Computed values

crystal & symmetry & case & functional & orientation-averaged phonon thermal conductivity at 300 K [W/m-K] & 300 K lattice thermal conductivity (LTC) transverse to the c axis [W/m-K] & lattice thermal conductivity κ$_{L}$ along c at 300 K [W/m-K] & mean phonon thermal conductivity κ$_{ph}$ at 300 K, excluding phonon-isotope scattering [W/m-K] & experiment \\
\hline
wurtzite AlP & P63mc & +0.8% biaxial strain in the (0001) plane & PET-OMat-S (machine-learned potential) & 77.50 & 78.66 & 75.18 & 77.50 & unstrained AlP (cubic, F-43m): thermal conductivity 92 W/(m K); unstrained AlP (zincblende, F-43m): thermal conductivity 90 W/(m K) (298 K), thermal conductivity 0.9 W/(cm K), or 90 W/(m K) \\
A-type La$_{2}$O$_{3}$ & - & - & PET-MAD-S 1.6 (machine-learned potential) & 3.249 & 3.328 & 3.092 & 3.250 & - \\